formula, space group, theory, result
CoAuO2, R-3m, r2SCAN+U, vibrational free energy at 50 K 71 meV/atom; vibrational free energy at 100 K 70 meV/atom; vibrational free energy at 200 K 61 meV/atom; vibrational free energy at 298 K 45 meV/atom; vibrational free energy at 600 K -39 meV/atom; vibrational free energy at 1000 K -204 meV/atom
AgCuCdGeSe4, I-4, r2SCAN+rVV10, vibrational free energy at 50 K 24 meV/atom; vibrational free energy at 100 K 17 meV/atom; vibrational free energy at 200 K -9 meV/atom; vibrational free energy at 298 K -46 meV/atom; vibrational free energy at 600 K -203 meV/atom; vibrational free energy at 1000 K -472 meV/atom
Dy3FeGaS7, No. 173, r²SCAN, vibrational free energy at 50 K 36 meV/atom; vibrational free energy at 100 K 32 meV/atom; vibrational free energy at 200 K 14 meV/atom; vibrational free energy at 298 K -13 meV/atom; vibrational free energy at 600 K -141 meV/atom; vibrational free energy at 1000 K -368 meV/atom
Y2Ti2O5S2, No. 139, r²SCAN, vibrational free energy at 50 K 59 meV/atom; vibrational free energy at 100 K 58 meV/atom; vibrational free energy at 200 K 48 meV/atom; vibrational free energy at 298 K 30 meV/atom; vibrational free energy at 600 K -61 meV/atom; vibrational free energy at 1000 K -240 meV/atom
Gd3BiO7, No. 63, r²SCAN, vibrational free energy at 50 K 55 meV/atom; vibrational free energy at 100 K 53 meV/atom; vibrational free energy at 200 K 41 meV/atom; vibrational free energy at 298 K 20 meV/atom; vibrational free energy at 600 K -81 meV/atom; vibrational free energy at 1000 K -272 meV/atom
Li4Ta3NbO12, No. 146, r²SCAN, vibrational free energy at 50 K 69 meV/atom; vibrational free energy at 100 K 68 meV/atom; vibrational free energy at 200 K 61 meV/atom; vibrational free energy at 298 K 46 meV/atom; vibrational free energy at 600 K -35 meV/atom; vibrational free energy at 1000 K -198 meV/atom
LiSb2F7, Pnma, r2SCAN+rVV10, vibrational free energy at 50 K 48 meV/atom; vibrational free energy at 100 K 45 meV/atom; vibrational free energy at 200 K 30 meV/atom; vibrational free energy at 298 K 7 meV/atom; vibrational free energy at 600 K -105 meV/atom; vibrational free energy at 1000 K -311 meV/atom
Mn2VSbO6, No. 14, r2SCAN+U, vibrational free energy at 50 K 65 meV/atom; vibrational free energy at 100 K 64 meV/atom; vibrational free energy at 200 K 55 meV/atom; vibrational free energy at 298 K 39 meV/atom; vibrational free energy at 600 K -47 meV/atom; vibrational free energy at 1000 K -216 meV/atom
Rb2HgSnTe4, I-42m, r2SCAN+rVV10, vibrational free energy at 50 K 14 meV/atom; vibrational free energy at 100 K 4 meV/atom; vibrational free energy at 200 K -31 meV/atom; vibrational free energy at 298 K -78 meV/atom; vibrational free energy at 600 K -267 meV/atom; vibrational free energy at 1000 K -578 meV/atom
ZnBeS2, No. 31, r²SCAN, vibrational free energy at 50 K 56 meV/atom; vibrational free energy at 100 K 54 meV/atom; vibrational free energy at 200 K 44 meV/atom; vibrational free energy at 298 K 25 meV/atom; vibrational free energy at 600 K -70 meV/atom; vibrational free energy at 1000 K -254 meV/atom
L12 TiAl3, No. 221, r²SCAN, vibrational free energy at 50 K 48 meV/atom; vibrational free energy at 100 K 47 meV/atom; vibrational free energy at 200 K 38 meV/atom; vibrational free energy at 298 K 20 meV/atom; vibrational free energy at 600 K -77 meV/atom; vibrational free energy at 1000 K -262 meV/atom
PbHfO3, Pbam, r²SCAN, vibrational free energy at 50 K 50 meV/atom; vibrational free energy at 100 K 46 meV/atom; vibrational free energy at 200 K 30 meV/atom; vibrational free energy at 298 K 5 meV/atom; vibrational free energy at 600 K -111 meV/atom; vibrational free energy at 1000 K -322 meV/atom
AlPSeS3, No. 1, r²SCAN, vibrational free energy at 50 K 49 meV/atom; vibrational free energy at 100 K 46 meV/atom; vibrational free energy at 200 K 32 meV/atom; vibrational free energy at 298 K 9 meV/atom; vibrational free energy at 600 K -102 meV/atom; vibrational free energy at 1000 K -305 meV/atom
AgCd2GaSe4, No. 121, r2SCAN+rVV10, vibrational free energy at 50 K 23 meV/atom; vibrational free energy at 100 K 16 meV/atom; vibrational free energy at 200 K -11 meV/atom; vibrational free energy at 298 K -49 meV/atom; vibrational free energy at 600 K -211 meV/atom; vibrational free energy at 1000 K -484 meV/atom
SrGeS2, Pm, r²SCAN, vibrational free energy at 50 K 31 meV/atom; vibrational free energy at 100 K 27 meV/atom; vibrational free energy at 298 K -23 meV/atom; vibrational free energy at 600 K -158 meV/atom; vibrational free energy at 1000 K -398 meV/atom
CuGaTeS, No. 24, r²SCAN, vibrational free energy at 50 K 30 meV/atom; vibrational free energy at 100 K 25 meV/atom; vibrational free energy at 200 K 4 meV/atom; vibrational free energy at 298 K -27 meV/atom; vibrational free energy at 600 K -168 meV/atom; vibrational free energy at 1000 K -413 meV/atom
Mg3Se2S, Immm, r²SCAN, vibrational free energy at 50 K 34 meV/atom; vibrational free energy at 100 K 31 meV/atom; vibrational free energy at 200 K 15 meV/atom; vibrational free energy at 298 K -11 meV/atom; vibrational free energy at 600 K -135 meV/atom; vibrational free energy at 1000 K -359 meV/atom
CsEuAsS3, P21/c, r2SCAN+rVV10, vibrational free energy at 50 K 27 meV/atom; vibrational free energy at 100 K 21 meV/atom; vibrational free energy at 200 K -4 meV/atom; vibrational free energy at 298 K -40 meV/atom; vibrational free energy at 600 K -193 meV/atom; vibrational free energy at 1000 K -456 meV/atom
La2Te4SeS, No. 38, r2SCAN+rVV10, vibrational free energy at 50 K 21 meV/atom; vibrational free energy at 100 K 14 meV/atom; vibrational free energy at 200 K -12 meV/atom; vibrational free energy at 298 K -50 meV/atom; vibrational free energy at 600 K -211 meV/atom; vibrational free energy at 1000 K -485 meV/atom
Li4NpO5, I4/m, r²SCAN, vibrational free energy at 50 K 63 meV/atom; vibrational free energy at 100 K 62 meV/atom; vibrational free energy at 200 K 54 meV/atom; vibrational free energy at 298 K 39 meV/atom; vibrational free energy at 600 K -46 meV/atom; vibrational free energy at 1000 K -214 meV/atom
ordered CaSe0.5S0.5, No. 123, r²SCAN, vibrational free energy at 50 K 32 meV/atom; vibrational free energy at 100 K 29 meV/atom; vibrational free energy at 200 K 12 meV/atom; vibrational free energy at 298 K -16 meV/atom; vibrational free energy at 600 K -144 meV/atom; vibrational free energy at 1000 K -373 meV/atom
ZrTaVO6, P42nm, r2SCAN+U, vibrational free energy at 50 K 67 meV/atom; vibrational free energy at 100 K 66 meV/atom; vibrational free energy at 200 K 57 meV/atom; vibrational free energy at 298 K 42 meV/atom; vibrational free energy at 600 K -42 meV/atom; vibrational free energy at 1000 K -209 meV/atom
PbCdOCl2, No. 14, r²SCAN, vibrational free energy at 50 K 31 meV/atom; vibrational free energy at 100 K 25 meV/atom; vibrational free energy at 200 K 1 meV/atom; vibrational free energy at 298 K -33 meV/atom; vibrational free energy at 600 K -180 meV/atom; vibrational free energy at 1000 K -434 meV/atom
YZnPO, No. 166, r²SCAN, vibrational free energy at 50 K 46 meV/atom; vibrational free energy at 100 K 44 meV/atom; vibrational free energy at 200 K 31 meV/atom; vibrational free energy at 298 K 8 meV/atom; vibrational free energy at 600 K -100 meV/atom; vibrational free energy at 1000 K -302 meV/atom
Cu2CdSnTe3S, Cm, r2SCAN+rVV10, vibrational free energy at 50 K 23 meV/atom; vibrational free energy at 100 K 17 meV/atom; vibrational free energy at 200 K -10 meV/atom; vibrational free energy at 298 K -47 meV/atom; vibrational free energy at 600 K -206 meV/atom; vibrational free energy at 1000 K -477 meV/atom
MnOF, No. 12, r2SCAN+U, vibrational free energy at 50 K 64 meV/atom; vibrational free energy at 100 K 63 meV/atom; vibrational free energy at 200 K 54 meV/atom; vibrational free energy at 298 K 38 meV/atom; vibrational free energy at 600 K -48 meV/atom; vibrational free energy at 1000 K -218 meV/atom
ureyite (NaCrSi2O6), -, r2SCAN+U, vibrational free energy at 50 K 90 meV/atom; vibrational free energy at 100 K 90 meV/atom; vibrational free energy at 200 K 84 meV/atom; vibrational free energy at 298 K 73 meV/atom; vibrational free energy at 600 K 6 meV/atom; vibrational free energy at 1000 K -135 meV/atom
Tl3Ga9O2S13, No. 174, r²SCAN, vibrational free energy at 50 K 40 meV/atom; vibrational free energy at 100 K 35 meV/atom; vibrational free energy at 200 K 15 meV/atom; vibrational free energy at 298 K -15 meV/atom; vibrational free energy at 600 K -147 meV/atom; vibrational free energy at 1000 K -380 meV/atom
Ba2EuTaO6, No. 148, r²SCAN, vibrational free energy at 50 K 49 meV/atom; vibrational free energy at 100 K 46 meV/atom; vibrational free energy at 200 K 30 meV/atom; vibrational free energy at 298 K 6 meV/atom; vibrational free energy at 600 K -108 meV/atom; vibrational free energy at 1000 K -316 meV/atom
ilmenite-type ZnSiO3, No. 148, r²SCAN, vibrational free energy at 50 K 86 meV/atom; vibrational free energy at 100 K 85 meV/atom; vibrational free energy at 200 K 80 meV/atom; vibrational free energy at 298 K 68 meV/atom; vibrational free energy at 600 K 2 meV/atom; vibrational free energy at 1000 K -139 meV/atom
LaHfNbO6, No. 163, r²SCAN, vibrational free energy at 50 K 63 meV/atom; vibrational free energy at 100 K 60 meV/atom; vibrational free energy at 200 K 49 meV/atom; vibrational free energy at 298 K 31 meV/atom; vibrational free energy at 600 K -63 meV/atom; vibrational free energy at 1000 K -243 meV/atom
YCuZrS4, No. 74, r²SCAN, vibrational free energy at 50 K 36 meV/atom; vibrational free energy at 100 K 33 meV/atom; vibrational free energy at 200 K 17 meV/atom; vibrational free energy at 600 K -133 meV/atom; vibrational free energy at 1000 K -355 meV/atom